{"compound": "LaYCu2O2Se2", "space_group": "P4mm", "system": "p-type carriers", "method": "HSE06 + spin-orbit coupling", "thermopower at 300 K for a doping level of 1e+18 cm⁻³ [μV/K]": 481, "thermopower at 300 K for a doping level of 1e+19 cm⁻³ [μV/K]": 290, "thermopower at 300 K for a doping level of 1e+20 cm⁻³ [μV/K]": 142, "thermopower at 300 K for a doping level of 1e+21 cm⁻³ [μV/K]": 56}